Within MACE-MPA-0 (machine-learned potential), W2TiSi2C5 (R3m) is found to have a unit cell volume (hexagonal axes, Z = 3) of 358.1 Å³.
Bi2GdO4Br (P4/mmm) was studied in HSE06, where its unit-cell volume (Z = 1) equals 141.3 Å³.
AlIn2F6 (C2/m) was studied in r2SCAN, where its cell volume V (18 atoms) equals 248.0 Å³.
Within r2SCAN+rVV10, Al2InSb3 (P3m1) is found to have a unit cell volume (Z = 2) of 371.3 Å³.
PdCo2RuSi8 (P4/mmm) was studied in PBE, where its unit cell volume equals 170.3 Å³, its number of formula units Z equals 1 and its volume per atom equals 14.19 Å³.
Within Stillinger-Weber (force field), Hg3CdZn2Te6 (Cm) is found to have a unit cell volume (24 atoms) of 764.8 Å³.
Within r2SCAN, Cu3Y2RbS5 (Cmcm) is found to have a cell volume of 904.6 Å³ and a number of atoms in the cell of 44.
V2Ir3Cu3 (P-4m2) was studied in PBEsol, where its cell volume V equals 102.6 Å³, its number of atoms in the cell equals 8 and its volume per atom equals 12.82 Å³.
Within PBEsol, In7NP6 (R3m) is found to have a unit cell volume (hexagonal axes, 42 atoms) of 1004 Å³.
MgS (P3m1) was studied in PBEsol, where its volume of the conventional unit cell equals 901.1 Å³ and its number of atoms in the cell equals 40.
Within PBE, NiK2P2 (Cmcm) is found to have a unit cell volume (Z = 4) of 502.8 Å³.
Within r2SCAN, Pt2BaAs2 (P4/mmm) is found to have a unit cell volume (5 atoms) of 110.2 Å³.
Bi7YSi8O28 (C2) was studied in r2SCANh, where its volume of the unit cell equals 1202 Å³ and its number of formula units Z equals 2.
CaF2 (Pnma) was studied in r2SCAN, where its volume of the unit cell (Z = 4) equals 147.2 Å³.
SnNbHfS6 (R3) was studied in r2SCAN+rVV10, where its volume of the unit cell (hexagonal axes) equals 600.7 Å³ and its number of atoms in the cell equals 27.
ramsdellite-type TiO2 was studied in HISS, where its conventional cell volume (Z = 4) equals 134.7 Å³.
Bi6Ga2Ca5 (Pbam) was studied in r2SCAN+rVV10, where its cell volume (Z = 2) equals 787.0 Å³.
BiBa2KO (C2/m) was studied in SevenNet-l3i5 (machine-learned potential), where its cell volume V equals 322.4 Å³ and its number of formula units Z equals 2.
Au8O3S (P-42m) was studied in PBEsol, where its unit cell volume equals 223.6 Å³ and its number of atoms in the cell equals 12.
Ag2Sb2SeS5 (Cm) was studied in mBEEF, where its cell volume equals 464.7 Å³, its number of formula units Z equals 2 and its volume per atom equals 23.24 Å³.
Within PBE, ZnPtSr2As2 (Pmmn) is found to have a cell volume V of 291.6 Å³ and a number of atoms in the cell of 12.
Within r2SCAN, AlCoSi (I4/mmm) is found to have a unit cell volume of 159.0 Å³ and a number of formula units Z of 4.
AlMo2N (P6_3/mmc) was studied in r2SCAN, where its unit cell volume equals 102.0 Å³ and its number of atoms in the cell equals 8.
Ag2CaSrF8 (I422) was studied in PBEsol, where its unit cell volume equals 346.5 Å³ and its number of formula units Z equals 2.